Calculated properties

At the PET-OMAD-S (machine-learned potential) level, Sc6Ga2O [Fm-3m, no. 225] shows a unit cell volume of 649.2 Å³ and a number of atoms in the cell of 36.